Q: What does DFT (PBEsol) give for Pu2BiSb (P4/mmm) (remark: another spin order may be lower)?
A: The total magnetic moment per formula unit is 10.09 μB.

Q: What does r2SCAN+rVV10 give for EuCu2F8 (I422)?
A: The net magnetisation per formula unit is 7.00 μ_B.

Task: estimate the r2SCAN meta-GGA result for Ba2RuNbO6 (Fm-3m).
Answer: magnetic moment per formula unit 1.00 μB

Q: What does r2SCAN meta-GGA give for BaZn(CO3)F2 (P63/m)?
A: The net magnetic moment is 0.00 μB per formula unit.

Q: What does DFT (PBEsol) give for Sc2Ti2V3Mo5B8C4 (Amm2)?
A: The magnetic moment is 0.00 μB/formula unit.

Task: estimate the HSEsol result for Mg8HgCd15Se16S8 (P1).
Answer: magnetic moment 0.00 μB per formula unit

Task: estimate the DFT (PBEsol) result for FeBiO4 (I41/a) (remark: other calculations of this phase find no net moment).
Answer: net magnetic moment 2.99 μB per formula unit

Q: What does DFT (PBE) give for CaF2-type FeSi2?
A: The total spin moment is 0.21 μB/formula unit.